Simulation summary

Calculations on Zn4TeS3 (I-42m) with r2SCAN+rVV10 yield a cell volume of 341.1 Å³ and a number of atoms in the cell of 16.